Calculated properties

When Mg2P2Se6 in R-3 is calculated with r²SCAN+rVV10, the net magnetic moment is 0.00 μB/formula unit. We ran r²SCAN0 on CaFeSi2O6 in C2/c and found that its total magnetic moment is 4.0 μB per formula unit.